When amorphous Co90Hf10 is calculated with r2SCAN meta-GGA (remark: a learned potential made the glass; some cells are partly ordered), the harmonic cV at 500 K is 0.342 J/g·K and the harmonic cV at 600 K is 0.345 J/g·K.
We ran r2SCAN+rVV10 on Cu2CdSnTe4 (I-42m) (at 300 K) and found that its frequency at 50% cumulative lattice thermal conductivity is 27 cm-1 and its frequency at 90% cumulative lattice thermal conductivity is 67 cm-1.
When triclinic BaBO3 (P1) (at 1.5 GPa) is calculated with HISS, the mean atomic volume is 15.2 Å³/atom.
When rhombohedral Be2(BO3)F (R-3c) is calculated with r2SCAN meta-GGA, the average electron effective mass is 0.62 mₑ.
When hexagonal Co3Si (P63/mmc) is calculated with GFN1-xTB (tight binding) (remark: without LO-TO splitting), the highest optical phonon frequency at Γ is 403 cm-1.
When trigonal ordered Sc0.5In0.25Ga0.25N (P3m1) (uniaxial strain ε = +1.6% along [0001]) is calculated with DD-r2SCANH, the calculated minimum direct band gap is 2.610 eV.
When monoclinic Ag3Sc(AsO4)2 (C2/m) is calculated with r2SCAN meta-GGA (remark: has imaginary modes; without LO-TO splitting), the highest optical phonon frequency at Γ is 854 cm-1.
When electron self-trapping in wurtz-stannite copper cadmium tin sulfide is calculated with r2SCAN meta-GGA (remark: no self-trapped carrier was found), the trapping energy is 0.00 eV.
When orthorhombic Pb3O5 (Cmce) is calculated with r2SCAN meta-GGA, the dE_g/dP is 28.0 meV/GPa, the calculated derivative of the band gap with respect to ln V is -2.94 eV, the calculated direct-gap volume deformation potential aV is -2.95 eV and the bulk modulus −V(∂P/∂V) is 105 GPa.
We ran HSE06 hybrid DFT on orthorhombic indium sulfide (100) (Imm2) (11.8 Å slab) and found that its surface electron affinity χ is 4.33 eV.
We ran r2SCAN meta-GGA on orthorhombic Ti4PN2 (Cmcm) and found that its resistivity × MFP, worst axis is 25.0 ×10⁻¹⁶ Ω m².
When Na2BeSe2 (Ibam) (at 300 K) is calculated with r2SCAN meta-GGA, the lattice component of thermal conductivity (κl) is 1.9 W/m-K, the isotopically pure lattice thermal conductivity is 1.9 W/m-K, the lattice thermal conductivity at a crystallite size of 100 nm is 1.5 W/m-K, the phonon thermal diffusivity Dph is 1.1 mm²/s, the constant-volume volumetric heat capacity ρc_v is 1.79 MJ/(m³ K) and the heat-capacity-weighted anharmonic linewidth (% of frequency) is 3.0.
We ran r2SCAN meta-GGA on rhombohedral Sr2AuN (R3m) and found that its principal EFG component Vzz at the N site is 1.20 ×10²¹ V/m², its EFG asymmetry parameter η at the N site is 0.00, its N quadrupolar coupling constant CQ (absolute value) is 0.593 MHz and its highest pure quadrupole resonance frequency of nitrogen is 0.445 MHz.
When monoclinic Tl2AgUSe4 (P2/m) is calculated with r2SCAN+rVV10, the enthalpy of formation is -0.78 eV atom⁻¹.
When monoclinic Ba4SrU3O12 (C2) is calculated with r2SCAN+U, the magnetic polarization J is 0.13 T.
When an interstitial Cl atom (Cl_{i}) in orthorhombic Ca3MgO4 (Cmmm) is calculated with the study of a defect (r2SCAN, against HSE06's band edges), the energy of formation of the defect with the Fermi energy at the gap centre, in the growth limit that favours it is 4.47 eV and the energy to form the interstitial from its elemental reservoir at a mid-gap Fermi level is 2.99 eV.
When orthorhombic In2TiO3 (Pnma) is calculated with r2SCAN+U, the C11 is 56.3 GPa, the C12 is 28.3 GPa, the C13 is 15.8 GPa, the C22 is 68.4 GPa, the C23 is 28.1 GPa and the C33 is 52.4 GPa.
When monoclinic C2H8N4O3 (P21/c) is calculated with HSE06+D3(BJ) (remark: doubtful), the average electron effective mass is 3.05 mₑ.
We ran r2SCAN+rVV10 shifted to the HSE06 gap on orthorhombic Cs2AuCl (Cmcm) and found that its calculated optical absorption onset relative to Eg is 0.66 eV, its photon energy at which the direct absorption coefficient reaches 10 μm⁻¹ is 1.72 eV, its direct absorption coefficient at 589 nm is 11 per μm and its theoretical maximum power conversion efficiency of a 0.5 μm thick solar cell from direct absorption is 16.0 %.
When rhombohedral Y8Si3AsTe4 (R-3m) is calculated with r2SCAN+rVV10, the ε′(633 nm) is 6.7 and the optical dielectric constant (imaginary part, 633 nm) is 11.
When β-NaFeO2-type lithium gallium selenide is calculated with HSEsol, the enthalpy of formation is -1.04 eV atom⁻¹.
We ran r2SCAN with HSE06 band edges on a N antisite on the Al site (N_{Al}) in monoclinic ordered Sc0.25Al0.75N (Cm) (2a site at x = 0.49, y = 0, z = 0.49, growth conditions giving the lowest defect formation energy) and found that its defect formation energy E^f for a mid-gap Fermi level is 6.80 eV.
When triclinic PdTeI2 (P-1) is calculated with r2SCAN and r2SCAN+rVV10, the ε_inf is 15.2, the ionic contribution to the dielectric constant is 22.5, the refractive index n is 3.90, the birefringence δ is 1.282, the below-gap reflectance is 0.351 and the electronic polarizability is 24.7 Å³ per formula unit.
When tetragonal Rh2LiSi2 (P4/mbm) is calculated with DFT-LDA, the mean atomic volume is 13.1 Å³/atom.